Calculations on Zr3Ag (Fm-3m, #225) with a learned potential, harmonic, on a structure that the potential relaxed and DFT didn't yield a MLIP ratio of the top to the bottom of the first phonon gap (1 if gapless) of 1, an EZP (ML potential) of 22.0 meV/atom and a S_vib (298 K, MLIP) of 164.0 J/(mol K).
With DFT-r2SCAN, we obtain for La3CuO2S3 (Pnma, #62) an entropy of lattice vibrations at 50 K of 25.2 J/(mol K), an entropy of lattice vibrations at 100 K of 84.6 J/(mol K), an entropy of lattice vibrations at 200 K of 191.7 J/(mol K), an entropy of lattice vibrations at 298 K of 269.1 J/(mol K), an entropy of lattice vibrations at 600 K of 417.6 J/(mol K) and an entropy of lattice vibrations at 1000 K of 530.1 J/(mol K).